DFT results

Crystal & Symmetry & Functional & Result \\
\hline
Lu₂Fe₂O₇ & Fd3̄m & r2SCAN+U & principal component of the electric field gradient at the lutetium site -27.9 ×10²¹ V/m²; η of the EFG at Lu 0.00; absolute value of the nuclear quadrupole coupling constant of lutetium 2353 MHz; highest-frequency Lu NQR line 504 MHz; principal component of the electric field gradient at the iron site 3.12 ×10²¹ V/m²; η of the EFG at Fe 0.00 \\
Au₄InGeSb₂ & Fmmm & r²SCAN & principal component of the electric field gradient at the indium site 7.55 ×10²¹ V/m²; η of the EFG at In 0.03; absolute value of the nuclear quadrupole coupling constant of indium 141 MHz; highest-frequency In NQR line 23.5 MHz; principal component of the electric field gradient at the germanium site 0.76 ×10²¹ V/m²; η of the EFG at Ge 0.11 \\
Ca₂FeRhSn₄ & Amm2 & r²SCAN & principal component of the electric field gradient at the iron site -4.35 ×10²¹ V/m²; η of the EFG at Fe 0.90; principal component of the electric field gradient at the rhodium site 3.30 ×10²¹ V/m²; η of the EFG at Rh 0.68 \\
LiAcNH & P4/nmm & r²SCAN & principal component of the electric field gradient at the lithium site -0.23 ×10²¹ V/m²; η of the EFG at Li 0.00; absolute value of the nuclear quadrupole coupling constant of lithium 0.218 MHz; highest-frequency Li NQR line 0.109 MHz; principal component of the electric field gradient at the actinium site 39.3 ×10²¹ V/m²; η of the EFG at Ac 0.00 \\
InGa₃N₄ & P3m1 & r²SCAN & principal component of the electric field gradient at the indium site 3.33 ×10²¹ V/m²; η of the EFG at In 0.00; absolute value of the nuclear quadrupole coupling constant of indium 62.1 MHz; highest-frequency In NQR line 10.3 MHz \\
Cu₂TiSn & Pmmn & r²SCAN & principal component of the electric field gradient at the copper site -0.87 ×10²¹ V/m²; η of the EFG at Cu 0.68; absolute value of the nuclear quadrupole coupling constant of copper 4.63 MHz; highest-frequency Cu NQR line 2.49 MHz; principal component of the electric field gradient at the titanium site 1.10 ×10²¹ V/m²; η of the EFG at Ti 0.06 \\
CsTlHfBr₆ & P3̄1c & r2SCAN+rVV10 & principal component of the electric field gradient at the hafnium site -0.36 ×10²¹ V/m²; η of the EFG at Hf 0.00; absolute value of the nuclear quadrupole coupling constant of hafnium 29.7 MHz; highest-frequency Hf NQR line 6.36 MHz; principal component of the electric field gradient at the bromine site 14.4 ×10²¹ V/m²; η of the EFG at Br 0.31 \\
CsTlAsH & P3m1 & r2SCAN+rVV10 & principal component of the electric field gradient at the cesium site -1.36 ×10²¹ V/m²; η of the EFG at Cs 0.00; absolute value of the nuclear quadrupole coupling constant of cesium 0.113 MHz; highest-frequency Cs NQR line 0.024 MHz; principal component of the electric field gradient at the thallium site -10.4 ×10²¹ V/m²; η of the EFG at Tl 0.00 \\
TiWB4 & Immm & r²SCAN & principal component of the electric field gradient at the titanium site 2.00 ×10²¹ V/m²; η of the EFG at Ti 0.59; absolute value of the nuclear quadrupole coupling constant of titanium 11.9 MHz; highest-frequency Ti NQR line 2.46 MHz; principal component of the electric field gradient at the tungsten site -8.75 ×10²¹ V/m²; η of the EFG at W 0.64 \\
Y₁₂Ni₆P & Im3̄ & r²SCAN & principal component of the electric field gradient at the phosphorus site 0.00 ×10²¹ V/m² \\
SrNb₂V₂O₁₁ & Cm & r²SCAN & principal component of the electric field gradient at the strontium site -5.97 ×10²¹ V/m²; η of the EFG at Sr 0.76; absolute value of the nuclear quadrupole coupling constant of strontium 44.0 MHz; highest-frequency Sr NQR line 6.98 MHz \\
Ba3GaSb & C2/m & r2SCAN+rVV10 & principal component of the electric field gradient at the gallium site 1.75 ×10²¹ V/m²; η of the EFG at Ga 0.62; absolute value of the nuclear quadrupole coupling constant of gallium 7.22 MHz; highest-frequency Ga NQR line 3.83 MHz; principal component of the electric field gradient at the antimony site 3.90 ×10²¹ V/m²; η of the EFG at Sb 0.25 \\